Simulation summary

r²SCAN+rVV10 run on V2CTe2 [P-3m1] finished: ratio of absorption cross-section to particle volume for a small sphere suspended in water at wavelengths of 400 to 700 nm = 10 μm²/μm³, ratio of absorption cross-section to particle volume for a small sphere suspended in water at wavelengths of 700 to 1350 nm = 4.6 μm²/μm³
GFN1-xTB (tight binding) run on InGa4AlP6 [Pmm2], +3% uniaxial strain along [001] finished: V/N = 23 A^3/atom
r²SCAN + spin-orbit coupling run on La1 O7 Y1 Zr2 [No. 74] finished: SOC-induced split-off energy of the valence band = 0.076 eV, valence-band spin splitting = 0.00 meV, valence-band linear Rashba/Dresselhaus spin-splitting coefficient = 0.00 eV Å, conduction-band spin splitting = 0.00 meV, coefficient α of the linear-in-k spin splitting in the conduction band = 0.00 eV Å
DFT (r2SCAN) run on Co1 Fe1 Si2 Y2(103) surface [No. 115], Si-terminated, with Y, Fe (out of YFe) and Si beneath finished: vacuum work function = 3.3 eV
r²SCAN+rVV10 with HSE06 band edges run on cubic CdTe(111)B/trigonal Mg4Ta2O9(0001) heterojunction finished: valence band lineup (CdTe measured from Mg4Ta2O9) = 2.07 eV, conduction band lineup (CdTe measured from Mg4Ta2O9) = -2.53 eV
r²SCAN+rVV10 run on Au1 Ir1 Sr6 [No. 12] finished: visible light transmission (VLT) through a 10 nm film = 50 %, hyperbolic spectral bandwidth Δ(ħω) = 0.00 eV, average interband ε₂ between 800 and 2500 nm = 25
r²SCAN+rVV10 run on HgTl2Te [R-3m] finished: ΔE_hull = 23 meV/atom, E_coh per atom = 2.22 eV/atom, crystallographic density D_x = 9.53 g cm⁻³, heat of formation with spin-orbit effects included = -0.178 eV/atom
DFT (r2SCAN) run on RbGdP4O12 [P21/c] finished: ΔE_hull = 0.0 meV/atom, E_coh per atom = 5.57 eV/atom, crystallographic density D_x = 3.78 g cm⁻³
DFT (r2SCAN) run on Sc7 Sn3 [No. 71], 119Sn Mössbauer spectrum finished: mean isomer shift δ with respect to CaSnO3 or SnO2 = 1.65 mm/s
DFT (r2SCAN) run on Pt4SnGe [C2/c] finished: N(E_F) = 0.19 per eV per atom
DFT (r2SCAN) run on Ba3 Pd4 Zn2 [No. 12] finished: hyperbolic spectral bandwidth Δ(ħω) = 0.00 eV, average interband ε₂ between 800 and 2500 nm = 28
DFT (r2SCAN) run on Au4 Cu3 V1 [No. 51] finished: magnetic moment = 0.0 Bohr magnetons per atom
DFT (r2SCAN) run on hafnium digermanide [No. 180] finished: N(E_F) = 0.33 per eV per atom
DFT (r2SCAN) run on Na2PtSe2 [Cmc21] finished: mean phonon frequency ⟨ω⟩ for Na atoms = 139 1/cm, mean phonon frequency ⟨ω⟩ for Pt atoms = 115 1/cm, mean phonon frequency ⟨ω⟩ for Se atoms = 150 1/cm
EAM (force field) run on Al1 Cu1 Mg2 [No. 99] (remark: without LO-TO splitting) finished: highest Γ-point phonon frequency = 267 1/cm
DFT (PBEsol) run on O6 Th2 Zr1 [No. 164] finished: E_form = -3.8 eV/atom